[r2SCAN meta-GGA] Ag5Al2 [#15]: interband ε2 (0.5 eV) = 88, interband ε2 (0.75 eV) = 46, interband ε2 (1 eV) = 33, interband ε2 (1.25 eV) = 18, interband ε2 (1.5 eV) = 12, interband ε2 (2 eV) = 10
[r2SCAN+rVV10 with HSE06 band edges] monoclinic Ni3Sn4(20-1) on top of orthorhombic SnS(100) (remark: this method failed a lab check: a barrier's change between two metals on one substrate): electron barrier = 0.745 eV, hole barrier = 0.483 eV
[r2SCAN meta-GGA] Pd6Pt3Sn [#11], platinum–tin anti-site defect pair, charge: 0: energy to exchange two nearby atoms = -0.82 eV
[r2SCAN+rVV10 with HSE06 band edges] Mg2CdZnSe4 [#121], lithium at the zinc position (Li_Zn): zero phonon line (electron capture at charge 0) = 2.10 eV, relaxation energy (electron capture at charge 0) = 0.59 eV, mean phonon energy (electron capture at charge 0) = 26 meV, lower bound on the Huang Rhys factor (electron capture at charge 0) = 22.8, classical barrier to nonradiative capture (electron capture at charge 0) = 0.97 eV, emission peak if radiative (electron capture at charge 0) = 1.51 eV
[r2SCAN meta-GGA] Ba4Sm4Zn3PtO15 [#186]: electron density of states mass = 6.8 m_e, effective density of conduction states at 300 K = 4.5e+20 per cm³, distance to the next conduction band = 0.00 eV, hole mass = 12 m_e, hole density of states mass = 16 m_e, effective density of valence states at 300 K = 1.6e+21 per cm³
[r2SCAN shifted to the HSE06 gap] Ag3(AsO4)2 [#1]: refractive index at 589 nm (at 3° from a) = 2.83, refractive index at 589 nm (at 18° from c) = 2.81, refractive index at 589 nm (at 23° from b) = 3.25
[r2SCAN meta-GGA] Ti4PN2 [Cmcm]: colour CIELAB (L*) = 80, colour CIELAB (a*) = 0.00, colour CIELAB (b*) = 6, colour CIELAB (C*) = 6
[r2SCAN+rVV10 shifted to the HSE06 gap] Zn2(TeO3)Cl2 [Pccn]: refractive index at 589 nm (along a) = 1.89, refractive index at 589 nm (along b) = 1.89, refractive index at 589 nm (along c) = 1.87
[mBEEF] InAlPSb [#11]: density of states within about 0.2 eV of the Fermi level = 0.259 states/eV per atom
[HSE06 with r2SCAN's spin-orbit shift] Mo0.75W0.25S2/SnSe2 heterobilayer: computed lower sheet's gap = 1.452 eV, computed upper sheet's gap = 2.064 eV
[r2SCAN + spin-orbit coupling] ordered In0.5Al0.5N [#33], free carriers (electrons): Seebeck coefficient at 900 K (doping 1e+18 per cm³) = -446 μV/K, Seebeck coefficient at 900 K (doping 1e+19 per cm³) = -253 μV/K, Seebeck coefficient at 900 K (doping 1e+20 per cm³) = -97 μV/K
[r2SCAN meta-GGA] Zr2Ta2SiGe [#74], (001) plane strained biaxially by -1%: density of states within about 0.4 eV of the Fermi level = 0.365 states/eV per atom, energy relative to the unstrained cell = 4.293 meV/atom, mean in-plane stress, positive in tension = -3.822 GPa
[r2SCAN meta-GGA] Ba2PbTiO6 [#166]: shear modulus = 90 GPa, Young's modulus = 226 GPa
[r2SCAN meta-GGA] TaP2O7 [#4]: elastic constant (C44) = 76.8 GPa, elastic constant (C55) = 29.0 GPa, elastic constant (C66) = 68.2 GPa, elastic constant (C15) = -29.9 GPa, elastic constant (C25) = -37.7 GPa, elastic constant (C35) = -24.0 GPa
[r2SCAN + spin-orbit coupling] strontium bromide [#62], free holes: highest power factor over relaxation time (300 K) = 10 ×10¹⁰ W/(m K² s), highest power factor over relaxation time (900 K) = 19 ×10¹⁰ W/(m K² s)
[a dielectric-dependent hybrid + spin-orbit coupling] β-Al0.5In0.5GaO3/β-Al0.5Ga1.5O3 heterostructure, strained to β-Ga2O3 (010) (remark: this method failed a lab check: barrier for holes): hole barrier from the first layer into the second = 0.158 eV